Task: estimate the r2SCAN+rVV10 result for CuBr2·4H2O (P2_1/c).
Answer: m_e* (DOS) 18 m_0, conduction band effective density of states N_c at 300 K 2e+21 cm⁻³, energy offset of the next same-spin conduction band 0.00 eV, effective mass of holes 3.2 m_0, m*_DOS,h 5.6 m_0 and hole effective density of states (Nv) at 300 K 3.3e+20 cm⁻³

Q: What does r2SCAN+rVV10 give for K8P2S (Immm)?
A: The m_e* (DOS) is 0.25 m_0, the conduction band effective density of states N_c at 300 K is 3.2e+18 cm⁻³, the CB1–CB2 separation is 1.04 eV, the effective mass of holes is 4.5 m_0, the m*_DOS,h is 6.1 m_0 and the hole effective density of states (Nv) at 300 K is 3.8e+20 cm⁻³.